C22H13ClN2 (space group P-1) by r²SCAN+rVV10 → EFG tensor eigenvalue Vzz for Cl 34.4 ×10²¹ V/m², electric field gradient asymmetry η at the chlorine nucleus 0.14, abs(CQ) for Cl 67.9 MHz, Cl NQR frequency ν_NQR (highest line) 34.0 MHz
Al2O3–crystalline IrTa interface, with 4.5 O/nm² at the interface by r²SCAN (remark: a learned potential made the glass) → separated-electrode WF 5.403 eV, work of adhesion Wad for rigid separation 3.101 J/m^2
Y5InAl2 (space group I4/mcm) by r²SCAN → EFG tensor eigenvalue Vzz for Al 0.97 ×10²¹ V/m², electric field gradient asymmetry η at the aluminum nucleus 0.53, abs(CQ) for Al 3.45 MHz, Al NQR frequency ν_NQR (highest line) 0.987 MHz
Ba2Sc2O5 (space group P4/mmm) by r²SCAN → first moment of the normalized barium partial phonon density of states 99 cm-1, first moment of the normalized scandium partial phonon density of states 303 cm-1, first moment of the normalized oxygen partial phonon density of states 346 cm-1
Mg6NbO8 (space group Cmme) by HSE06 → theoretical direct band gap 1.60 eV
KAsF6 (space group R-3) by r²SCAN → lowest q = 0 optical phonon frequency ν_opt (minus sign if imaginary) 64.17 cm-1, relative permittivity εr (electronic contribution, averaged over directions) 1.966, long-wavelength refractive index n∞ averaged over polarisation directions 1.402, refractive index difference ne − no 0.012
RuGa2 (space group Fddd), at 300 K by r²SCAN → lattice thermal conductivity κL of an individual 100 nm crystallite along the a axis 4.7 W/m-K, lattice thermal conductivity κL of an individual 100 nm crystallite along the b axis 4.0 W/m-K, intragranular κ_lat along the c axis (grain size 100 nm) 7.2 W/m-K
Ti2FePdBi2 (space group I-42d) by r²SCAN → density of states effective mass for electrons 3.0 m_e, effective conduction band density of states (300 K) 1.3e+20 cm^-3, energy difference from the first conduction band to the next with the same spin 0.00 eV, separation between the spin-up and spin-down conduction band minima 0.02 eV, mh 0.97 m_e, valence-band density-of-states effective mass 2.5 m_e
C8H20N22O6 (space group P-1) by r²SCAN+rVV10 → E_above_hull 346 meV/atom, E_coh 4.24 eV per atom, ρ 1.78 g/cm^3
Na2AuCoO4 (space group Amm2) by r²SCAN+rVV10 (remark: not the ground state) → formation energy from the elements -1.17 eV per atom
Nd2NCl3 (space group Pbcn) by r²SCAN+rVV10 → volume per atom 23.8 A^3/atom
InP, thin (110)-oriented layer, thickness ≈ 10 Å, Sb substituted for the outermost P by r²SCAN+rVV10 → EA 3.98 eV